AuKTe [F-43m] by HSEsol => conventional cell volume (12 atoms) 339.3 Å³
AuMo [P21/m] by PBEsol => unit cell volume 65.86 Å³, number of atoms in the cell 4
Ir3SiV2 [P4/mmm] by TM => cell volume V 80.07 Å³, number of formula units Z 1, volume per atom 13.35 Å³
Sc3InN4 [P4/mmm] by r2SCAN => cell volume V 94.37 Å³, number of formula units Z 1
LiPuRbS3 [P21/m] by r2SCAN+rVV10 => volume of the unit cell 314.8 Å³, number of atoms in the cell 12
Ag2Br5ClNa4 [Cmmm] by r2SCAN => unit cell volume 597.7 Å³, number of formula units Z 2, volume per atom 24.90 Å³
PdPt3Si4Ti4 [P-43m] by LDA => unit cell volume 195.3 Å³, number of atoms in the cell 12
Pt4O4Se3S [P3m1] by rVV10 => unit cell volume (12 atoms) 186.8 Å³
As5Co2Ho2Pr2 [P-3m1] by PBE => unit cell volume 244.6 Å³, number of atoms in the cell 11, volume per atom 22.24 Å³
rutile VO2 [P42/mnm] by PBEsol => unit cell volume (Z = 2) 57.74 Å³, volume per atom 9.623 Å³
ZrV3C4 [Pmmm] by PBEsol => cell volume V (8 atoms) 78.00 Å³
MgCdSn2SbAs3 [Cm] by PET-OMat-S (machine-learned potential) => unit cell volume 490.4 Å³, number of atoms in the cell 16
MnNa2O4Y [C2/c] by r2SCAN+U => unit-cell volume (Z = 4) 393.9 Å³, volume per atom 12.31 Å³
GeNa4O3 [Cc] by PBEsol => unit-cell volume 489.4 Å³, number of atoms in the cell 32
LaCoH6 [R-3m] by TPSS => unit-cell volume (hexagonal axes, Z = 3) 197.3 Å³
α-alane (AlH3) by PBE0 => conventional cell volume (hexagonal axes, 24 atoms) 198.2 Å³, volume per atom 8.260 Å³
CaO6Sn2Sr [P4/mmm] by CHGNet 0.3.0 (machine-learned potential) => volume of the unit cell 137.1 Å³, number of formula units Z 1
Ag2CdS2SiTe2 [Fmm2] by PBEsol => unit cell volume (Z = 4) 823.2 Å³
Ca2F6Mg [Immm] by PBE+D3(BJ) => volume of the unit cell (18 atoms) 226.6 Å³
Cr2HfGeSe6 [Fdd2] by r2SCAN => cell volume 1834 Å³, number of formula units Z 8
C2SiTi4 [Cmcm] by r2SCAN => volume of the conventional unit cell 355.6 Å³, number of atoms in the cell 28
NaO4V2 [C2/c] by SCAN => cell volume (Z = 4) 325.1 Å³
Cr2MnTi5Zr4 [Amm2] by HSE06 => cell volume V 415.5 Å³, number of formula units Z 2, volume per atom 17.31 Å³
ScSn2BiO6 [Amm2] by PBEsol => cell volume (Z = 2) 295.6 Å³, volume per atom 14.78 Å³
Ge4SnTe5 [Cm] by PET-OMAD-S (machine-learned potential) => conventional cell volume 540.5 Å³, number of atoms in the cell 20
SrCaPd4P4 [Cmmm] by LDA => unit cell volume (20 atoms) 327.6 Å³
K2NaLiZn2Se4 [C222] by PBEsol => volume of the unit cell 477.1 Å³, number of atoms in the cell 20
CaO6SeTi [P312] by HSE06 => volume of the conventional unit cell (9 atoms) 108.0 Å³, volume per atom 12.00 Å³
AgCu2Ir [P2/m] by LDA => conventional cell volume (Z = 1) 52.59 Å³
Ba4NaOSb3 [I4/mcm] by r2SCAN+rVV10 => cell volume V 1246 Å³, number of atoms in the cell 36
La7Co2Zn2 [Cmmm] by r2SCAN => unit cell volume 637.1 Å³, number of atoms in the cell 22, volume per atom 28.96 Å³
La6Ga2BC [Cm] by SevenNet-0 (machine-learned potential) => unit-cell volume (Z = 2) 564.2 Å³